Formula  Space group  Method  Remark  Result
cubic SrF2  -  WC  -  conventional cell volume 189.3 Å³; number of atoms in the cell 12; volume per atom 15.77 Å³
TlZnInCl6  P312  r2SCAN+rVV10  -  cell volume V (9 atoms) 251.4 Å³
wurtzite CdS  -  PBE  -  unit-cell volume 104.7 Å³; number of atoms in the cell 4
YSc4N5  R-3m  r2SCAN  -  unit cell volume (hexagonal axes, 30 atoms) 362.7 Å³; volume per atom 12.09 Å³
TaMoW2  Pmmm  vdW-DF  -  cell volume V 67.68 Å³; number of atoms in the cell 4
monoclinic SeO  C2  r2SCAN+rVV10  -  conventional cell volume 2529 Å³; number of formula units Z 72; volume per atom 17.56 Å³
NbIrCuPt  Pmmm  HSE03  -  unit-cell volume 58.39 Å³; number of formula units Z 1
tetragonal HfTiTa2Ge2  P4mm  HSE06  -  volume of the conventional unit cell 105.8 Å³; number of formula units Z 1
hexagonal Mg7Ti  P-6m2  PBE  -  unit cell volume (8 atoms) 175.4 Å³; volume per atom 21.92 Å³
K2SrZn2Se3S  P1  HSE06  -  volume of the unit cell 257.8 Å³; number of formula units Z 1; volume per atom 28.64 Å³
monoclinic BiGa3O6  P2_1/c  r2SCAN+rVV10  -  unit cell volume 876.8 Å³; number of atoms in the cell 80
orthorhombic KBaVS4  Pnma  r2SCAN+rVV10  -  unit cell volume (28 atoms) 740.6 Å³; volume per atom 26.45 Å³
HfZrRh4  F-43m  r2SCAN-L  -  conventional cell volume 395.9 Å³; number of formula units Z 4; volume per atom 16.50 Å³
tetragonal Sc2Hf2CoIrCu2  P-4m2  PET-OMat-S (machine-learned potential)  -  unit cell volume (8 atoms) 133.5 Å³
orthorhombic Pd3CoPtNi7  Pmm2  PET-OMat-S (machine-learned potential)  -  cell volume 149.4 Å³; number of formula units Z 1; volume per atom 12.45 Å³
HfGeO4  Cmmm  PBEsol  -  volume of the conventional unit cell 132.6 Å³; number of formula units Z 2
tetragonal MnIr2Al3  P4/mmm  SOGGA  -  conventional cell volume (Z = 1) 77.60 Å³
K3OsN3  R-3c  r2SCAN+rVV10  -  unit-cell volume (hexagonal axes) 916.4 Å³; number of formula units Z 6
tetragonal GeSb2Se4  I-4m2  LAK  -  cell volume 387.7 Å³; number of atoms in the cell 14
monoclinic Pb4(BO3)2(SO4)  P2_1/c  revPBE+D3  D3 may have made this false  unit cell volume (68 atoms) 1048 Å³; volume per atom 15.41 Å³
Sc4Hf4Co3IrCu4  P-43m  PBEsol  -  volume of the unit cell (16 atoms) 252.8 Å³
tetragonal NbRuZn2  P4/mmm  r2SCAN  -  volume of the conventional unit cell 59.02 Å³; number of formula units Z 1; volume per atom 14.76 Å³
Ca2Ge3O8  C2/m  HSEsol  -  conventional cell volume (Z = 2) 295.1 Å³
tetragonal Sc3PdNi2  P4/mmm  r2SCAN+rVV10  -  volume of the unit cell (Z = 1) 97.01 Å³